Computed values

* trigonal Ca₂ScO₃ (calcium scandium oxide) (P3̄m1, #164): vdW-DF-cx total spin moment per formula unit 0.00 μB
* BaMn2F7 (C2/c): r2SCAN (remark: another spin order may be lower) total spin moment per formula unit 9.0 μB